Computed values

Q: What does DFT (PBEsol) give for SnZnS2 in R-3m?
A: The volume of the unit cell (hexagonal axes) is 235.0 Å³, the number of formula units Z is 3 and the volume per atom is 19.58 Å³.

Task: estimate the r2SCAN+rVV10 result for Al3GaTe6 in P1, triclinic.
Answer: cell volume 316.3 Å³ and number of formula units Z 1

Q: What does r2SCAN meta-GGA give for Si6Zr in R-3m, rhombohedral?
A: The conventional cell volume (hexagonal axes, 21 atoms) is 403.2 Å³.

Q: What does HSE06 hybrid DFT give for CdHg4Se2Te3 in I-4m2, tetragonal?
A: The cell volume (20 atoms) is 658.3 Å³ and the volume per atom is 32.92 Å³.

Task: estimate the DFT (PBEsol) result for HfPd3 in R-3m, rhombohedral.
Answer: unit cell volume (hexagonal axes, Z = 9) 557.6 Å³

Q: What does r2SCAN meta-GGA give for Sc2Al in P63/mmc?
A: The cell volume (Z = 2) is 127.8 Å³.

Q: What does HISS+SOC give for AlTa2V3 in P4/mmm, tetragonal (remark: doubtful: the run may have ended in a false, metastable or unconverged electronic or spin state)?
A: The volume of the unit cell is 91.62 Å³ and the number of atoms in the cell is 6.

Q: What does r2SCAN meta-GGA give for H6IrNaRa in F-43m, cubic?
A: The unit cell volume is 507.6 Å³ and the number of formula units Z is 4.

Q: What does rVV10 give for Se2V5 in I4/mmm, tetragonal?
A: The unit cell volume (14 atoms) is 224.1 Å³.

Q: What does DFT (PBE) give for CuAu-I AlAs2In?
A: The conventional cell volume (4 atoms) is 106.3 Å³.

Task: estimate the r2SCAN meta-GGA result for Cu4HfMg2O8Ti in C2, monoclinic.
Answer: volume of the unit cell (32 atoms) 379.8 Å³ and volume per atom 11.87 Å³

Task: estimate the r2SCAN+rVV10 result for As4Sb2Zn3 in P21/c, monoclinic.
Answer: unit cell volume 1827 Å³ and number of atoms in the cell 72

Task: estimate the r2SCAN+U+rVV10 result for Cr2O5Sn in Cmcm, orthorhombic.
Answer: unit cell volume 376.6 Å³ and number of formula units Z 4

Q: What does PET-OMAD-S (machine-learned potential) give for O3SZn4 in Pm-3m, cubic?
A: The volume of the conventional unit cell (8 atoms) is 90.64 Å³.

Task: estimate the DFT (PBE) result for CrNiP in Pnma, orthorhombic.
Answer: conventional cell volume (Z = 4) 139.9 Å³

Q: What does r2SCAN meta-GGA give for AgNi5Se8 in F-43m?
A: The unit cell volume (Z = 4) is 1053 Å³.

Q: What does HSEsol give for Ruddlesden–Popper Cl2Cs2I2Pb?
A: The unit-cell volume is 598.4 Å³ and the number of atoms in the cell is 14.

Q: What does PET-OMat-S (machine-learned potential) give for Mo2TaW in Cmmm, orthorhombic?
A: The unit cell volume is 131.4 Å³ and the number of formula units Z is 2.

Q: What does DFT (PBEsol) give for AlGeSc in P4/nmm, tetragonal?
A: The unit cell volume (Z = 2) is 105.9 Å³ and the volume per atom is 17.65 Å³.

Task: estimate the LAK result for L12 Pt3Sn in Pm-3m.
Answer: unit cell volume (Z = 1) 68.16 Å³

Q: What does DFT (PBE) give for Li2NbO6Ta in P4/mmm, tetragonal?
A: The unit cell volume is 123.9 Å³ and the number of formula units Z is 1.

Q: What does r2SCAN meta-GGA give for LiS4ScZn2 in R3m, rhombohedral?
A: The unit cell volume (hexagonal axes, 24 atoms) is 475.0 Å³ and the volume per atom is 19.79 Å³.

Q: What does r2SCAN meta-GGA give for FISi2Sr5 in I4/mcm, tetragonal?
A: The unit cell volume (36 atoms) is 1175 Å³.

Task: estimate the r2SCAN meta-GGA result for BaPd2SrTe2 in Pc, monoclinic.
Answer: cell volume V (12 atoms) 341.4 Å³ and volume per atom 28.45 Å³

Q: What does r2SCAN+U give for Tl2CuCoF6 in I4/mmm?
A: The cell volume (Z = 2) is 281.2 Å³.

Q: What does GFN1-xTB (tight binding) give for C3Ge2Si4Sn in R3m, rhombohedral?
A: The unit cell volume (hexagonal axes) is 477.1 Å³ and the number of formula units Z is 3.

Task: estimate the PET-MAD-S 1.6 (machine-learned potential) result for P2Sn2TiZr in P4mm, tetragonal.
Answer: unit-cell volume (6 atoms) 119.6 Å³

Q: What does PET-MAD-S 1.6 (machine-learned potential) give for BaBi2CaGa2 in P2/m, monoclinic?
A: The unit cell volume (6 atoms) is 188.5 Å³ and the volume per atom is 31.42 Å³.

Q: What does GFN1-xTB (tight binding) give for GeSi3 in R3m, rhombohedral?
A: The volume of the conventional unit cell (hexagonal axes) is 270.4 Å³ and the number of formula units Z is 3.

Q: What does r2SCAN meta-GGA give for Li2O in P42/mnm?
A: The unit cell volume (6 atoms) is 56.00 Å³.

Task: estimate the GFN1-xTB (tight binding) result for willemite-II N4Si3 in I-43d, cubic.
Answer: unit cell volume 291.9 Å³ and number of formula units Z 4

Task: estimate the DFT (PBEsol) result for AgAlSe2 in P42/m, tetragonal.
Answer: unit-cell volume 224.6 Å³ and number of atoms in the cell 8